Calculated properties

Calculations on CdI2-type VI2 (P-3m1, #164) with DD-RSH-CAM yield a calculated band gap of 4.9 eV.
Calculations on Sr4Hf3O10 (I4/mmm, #139) with HSE06 yield a calculated band gap of 5.3 eV.
With DSH, we obtain for Ba2UPbO6 (Fm-3m, #225) a calculated band gap of 3.3 eV.
Calculations on K3Cu2PdBr9 (P-3m1) with HSE06 yield a calculated band gap of 0.0 eV.
With r2SCAN+D3(BJ), we obtain for Hf2Zr2Se7Te (Cm, #8) (remark: doubtful: the gap is so narrow that the bands may be crossed or inverted) a calculated band gap of 0.1 eV.
Calculations on Ca3Cr2Si3O12 garnet with HSE06 yield a calculated band gap of 5.4 eV.
Calculations on RbNbSe2 (P6_3/mmc, #194) with G0W0 with spin-orbit coupling yield a calculated band gap of 1.0 eV.
Calculations on Sb2O3F4 (C2/c, #15) with HSE06 yield a calculated band gap of 3.8 eV.